First-principles data

## PbTa2S4 (space group Pmc21, #26)
DFT (r2SCAN) results
cell volume V (14 atoms): 295.3 Å³
volume per atom: 21.09 Å³

## Dy6WO12 (space group P21/c, #14)
DFT (r2SCAN) results
unit cell volume: 1030 Å³
number of atoms in the cell: 76